Calculated properties

Task: estimate the r²SCAN+U result for Mn3ClF5 (Cmmm).
Answer: electron DOS effective mass 0.32 m_0, conduction-band effective DOS at 300 K 4.6e+18 cm⁻³, gap to the next-higher conduction band in the same spin channel 0.95 eV, spin splitting between the conduction band edges 0.09 eV, hole effective mass mp* 2.1 m_0 and mh* (DOS) 4.5 m_0

Task: estimate the r²SCAN+rVV10 result for C4H6O6 (P21).
Answer: electron DOS effective mass 21 m_0, conduction-band effective DOS at 300 K 2.4e+21 cm⁻³, energy separation to the next conduction band 0.00 eV, hole effective mass mp* 4.4 m_0, mh* (DOS) 5.8 m_0 and effective density of states at the valence band edge at 300 K 3.5e+20 cm⁻³

Q: What does r²SCAN give for Sr4MgRe2O12 (R-3m, rhombohedral)?
A: The electron DOS effective mass is 5.9 m_0, the conduction-band effective DOS at 300 K is 3.6e+20 cm⁻³, the energy separation to the next conduction band is 0.09 eV, the hole effective mass mp* is 3.3 m_0, the mh* (DOS) is 5.2 m_0 and the effective density of states at the valence band edge at 300 K is 2.9e+20 cm⁻³.

Task: estimate the r²SCAN result for LaCu2AlS4 (I222, orthorhombic).
Answer: electron DOS effective mass 2.4 m_0, conduction-band effective DOS at 300 K 9.5e+19 cm⁻³, energy separation to the next conduction band 0.26 eV, hole effective mass mp* 0.47 m_0, mh* (DOS) 0.47 m_0 and effective density of states at the valence band edge at 300 K 8e+18 cm⁻³

Task: estimate the r²SCAN+rVV10 result for C4H6HgN8S2 (P21/c, monoclinic).
Answer: electron DOS effective mass 6.3 m_0, conduction-band effective DOS at 300 K 4e+20 cm⁻³, energy separation to the next conduction band 0.00 eV, hole effective mass mp* 2.4 m_0, mh* (DOS) 4.4 m_0 and effective density of states at the valence band edge at 300 K 2.3e+20 cm⁻³

Q: What does r²SCAN+rVV10 give for PtS2 (R-3m, rhombohedral)?
A: The electron DOS effective mass is 1.5 m_0, the conduction-band effective DOS at 300 K is 4.7e+19 cm⁻³, the energy separation to the next conduction band is 1.11 eV, the hole effective mass mp* is 1.5 m_0, the mh* (DOS) is 7.3 m_0 and the effective density of states at the valence band edge at 300 K is 5e+20 cm⁻³.

Task: estimate the r²SCAN result for K2PuO3 (C2/m, monoclinic).
Answer: electron DOS effective mass 10 m_0, conduction-band effective DOS at 300 K 8.3e+20 cm⁻³, gap to the next-higher conduction band in the same spin channel 0.14 eV, spin splitting between the conduction band edges 1.16 eV, hole effective mass mp* 4.2 m_0 and mh* (DOS) 4.1 m_0

Q: What does r²SCAN+rVV10 give for Cs3Sn2I2Br5 (I4/mmm, tetragonal)?
A: The electron DOS effective mass is 0.73 m_0, the conduction-band effective DOS at 300 K is 1.6e+19 cm⁻³, the energy separation to the next conduction band is 0.00 eV, the hole effective mass mp* is 0.17 m_0, the mh* (DOS) is 0.45 m_0 and the effective density of states at the valence band edge at 300 K is 7.6e+18 cm⁻³.